Computed values

zinc-blende SiGe (F-43m) by r2SCAN meta-GGA -> volume 21 Å³/atom
ThGeTe (I4/mmm, No. 139), Cl dopant on a Te site, sublattice concentration 1/10 by r2SCAN meta-GGA -> substitution energy -0.9 eV
RbC₃ (P-3m1, No. 164) by r2SCAN meta-GGA -> density 2.50 g/cm³, energy above competing phases 24 meV/atom, cohesive energy 5.92 eV/atom, states at Fermi level 0.40 per eV per atom
CaB₄O₇ (Pnma, No. 62) by r2SCAN meta-GGA -> density 3.35 g/cm³, energy above competing phases 17 meV/atom, cohesive energy 6.68 eV/atom
K₂HgPb (Cmcm, No. 63) by r2SCAN meta-GGA -> volume 39 Å³/atom
3R-MoS2 (R3m), sheet, 3 layers by PBE+D3(BJ) -> cleavage energy 0.6 J/m2
PbInBr₃ (R3c, No. 161) by r2SCAN, averaged at 300 K -> mean hole mass 1.789 mₑ
CsAlO₂ (Fd-3m, No. 227) by DFT-LDA -> depth of absorption at 30.4 nm by TDDFT 31.5 nm, depth of absorption at 58.4 nm by TDDFT 9.4 nm, reflectance at 30.4 nm by TDDFT 0.60 %, reflectance at 58.4 nm by TDDFT 11.0 %
Ti₂CSn MAX phase, uniaxial strain ∥ [0001]: +2% by DFT (PBEsol) -> mean transverse strain -0.408 %
Be₄Si₂O₇Cl₂ (Cmc2₁, No. 36) by HSE06 hybrid DFT -> net moment 0.0 μB/atom
AcI₃ (P6₃/m, No. 176) by r2SCAN meta-GGA -> density 5.84 g/cm³, energy above competing phases -304 meV/atom, cohesive energy 3.67 eV/atom
orthorhombic NiGe (Pnma), (001) surface, 11.5 Å film by DFT (PBEsol) -> mean distance to the nearest neighbour 2.329 Å, distance between the film's outermost nuclei 10.28 Å, shortest distance between two atoms 2.314 Å